1. Cu2In intermetallic (space group Fd-3m): r2SCAN mean Bader charge on copper atoms -0.21 e, mean Bader charge on indium atoms 0.41 e
2. Sr8InBi5 intermetallic (space group I-4): r²SCAN+rVV10 magnetization 0.045 T, DOS spin polarization at E_F 100 %
3. Ba3Zn2In3 (space group C2/m): r2SCAN electric field gradient V_zz at Zn 6.37 ×10²¹ V/m², asymmetry parameter of the electric field gradient at Zn 0.50, Zn quadrupolar coupling magnitude 18.8 MHz, highest zero-field quadrupole resonance frequency of the Zn nuclei 5.40 MHz
4. BaNiRuO6 (space group C2): r²SCAN+U band gap pressure coefficient -4.0 meV/GPa, calculated dE_g/d ln V 0.33 eV, calculated a_V (lowest direct gap) 0.81 eV, logarithmic volume derivative of the magnetic moment 0.63, inverse volume compressibility 80.4 GPa
5. V3OF11 (space group P1): r²SCAN+U+rVV10 formation energy per atom -2.87 eV atom⁻¹
6. melt-quenched amorphous O0.5714In0.1429Ga0.1429Zn0.1429, Nb_{Zn}, mean over sites, Fermi level at the valence band's top, against bcc Nb and hcp Zn: r2SCAN (remark: the same calculation in HSE06 failed its lab check; a learned potential made the glass) defect formation energy (q = +3) -7.16 eV
7. wurtzite gallium nitride, V_{Ga}: HSE06 E(+/0) - E_VBM 0.72 eV, E_CBM - E(+/0) 2.48 eV, E(0/-) - E_VBM 1.42 eV, E_CBM - E(0/-) 1.78 eV, E(-/2-) - E_VBM 1.83 eV, E_CBM - E(-/2-) 1.37 eV
8. Sb8Se3S9 (space group P-1), Tb_{Sb}, site 2i at 0.14 0.82 0.53, in the growth that favours it most: r²SCAN+rVV10 with HSE06 band edges (remark: further charges may be stable) defect formation energy at mid-gap 0.23 eV
9. tin(II) hydrogen phosphate (SnHPO4) (space group P21/c), V_{O}, site 4e at 0.49 0.08 0.77, in equilibrium with the phases into which the crystal would decompose: r²SCAN+rVV10 with HSE06 band edges (remark: further charges may be stable) defect formation energy at mid-gap 0.41 eV
10. Pt7In intermetallic (space group Fm-3m): r2SCAN interband ε_2 at 3 eV 10, interband ε_2 at 5 eV 5.3
11. Ta3Rh2Pt3 intermetallic (space group Immm): r2SCAN electric field gradient V_zz at Rh 1.24 ×10²¹ V/m²
12. Sr2Ag3Ga4Al intermetallic (space group P-4m2): r2SCAN mean Bader charge on strontium atoms 1.39 e, mean Bader charge on silver atoms -0.71 e, mean Bader charge on gallium atoms -0.38 e, mean Bader charge on aluminum atoms 0.87 e
13. Sr3BiRhO6 (strontium bismuth rhodium oxide) (space group R-3c): r2SCAN electric field gradient V_zz at Sr -4.56 ×10²¹ V/m², asymmetry parameter of the electric field gradient at Sr 0.57, Sr quadrupolar coupling magnitude 33.7 MHz, highest zero-field quadrupole resonance frequency of the Sr nuclei 5.46 MHz, electric field gradient V_zz at Bi 3.40 ×10²¹ V/m², asymmetry parameter of the electric field gradient at Bi 0.00
14. Tl2CuBr4 (thallium copper bromide) (space group P4/mmm): r²SCAN+U+rVV10 minimum copper–bromine bond distance d_min 2.43 angstrom, minimum thallium–bromine bond distance d_min 3.38 angstrom
15. TbBS3 (space group Pna21): r2SCAN elastic constant C11 96.9 GPa, elastic constant C12 50.0 GPa, elastic constant C13 49.3 GPa, elastic constant C22 74.5 GPa, elastic constant C23 45.5 GPa, elastic constant C33 103 GPa
16. Cu3AsSeS3 (space group Cm): r2SCAN rms vibrational amplitude of copper along a single axis at T = 0 K 0.053 angstrom, rms vibrational amplitude of arsenic along a single axis at T = 0 K 0.041 angstrom, rms vibrational amplitude of selenium along a single axis at T = 0 K 0.043 angstrom, rms vibrational amplitude of sulfur along a single axis at T = 0 K 0.051 angstrom
17. cesium tetrabromomanganate(II) (Cs2MnBr4) (space group P42/nnm): r2SCAN magnetization M 0.00 μB per atom
18. LaMgGeBr (space group R-3m): r²SCAN+rVV10 modulus of rigidity 21.3 GPa, Young's modulus (Y) 52.3 GPa, ν 0.23, ρ 4.56 g/cc, inverse volume compressibility 27.9 GPa, universal anisotropic index 1.4
19. AcHBrCl (space group R3m): r²SCAN+rVV10 electric field gradient V_zz at Br 1.21 ×10²¹ V/m², asymmetry parameter of the electric field gradient at Br 0.00, Br quadrupolar coupling magnitude 9.01 MHz, highest zero-field quadrupole resonance frequency of the Br nuclei 4.50 MHz, electric field gradient V_zz at Cl -0.67 ×10²¹ V/m², asymmetry parameter of the electric field gradient at Cl 0.00
20. Fe7Ir intermetallic (space group P4/mmm): r2SCAN magnitude of the spin contribution to the iridium magnetic moment in the presence of SOC 0.71 μB, net spin moment with SOC 19.77 μB per formula unit
21. YBS3O12 (space group C2/c), Cl_{O}, site 8f at 0.15 0.15 0.32, in the growth that favours it most: r²SCAN with HSE06 band edges (remark: further charges may be stable) formation energy E_f of the defect with charge +1 for a Fermi level at the top of the valence band -0.55 eV, formation energy E_f of the defect with charge -1 for a Fermi level at the top of the valence band 6.17 eV
22. indium(I) chloride (InCl) (space group Cmcm): HSE06 + spin-orbit coupling Seebeck coefficient S of the undoped material at 900 K -67 uV/K
23. Ba2LaF8 (barium lanthanum fluoride) (space group Immm): r2SCAN unscreened plasma frequency 0.36 eV, r.m.s. Fermi speed 0.49 ×10⁵ m/s, ρ_0λ product 217 ×10⁻¹⁶ Ω m², minimum plasma frequency 0.22 eV, max. plasma freq. 0.52 eV, ρλ product along the best axis 116 ×10⁻¹⁶ Ω m²
24. bixbyite yttria, Na_{Y}, site 8a at 0 0 0: r²SCAN with HSE06 band edges (remark: further charges may be stable) no. of unpaired electrons for defect charge 0 0.00, no. of unpaired electrons for defect charge -1 1, no. of unpaired electrons for defect charge -2 0.00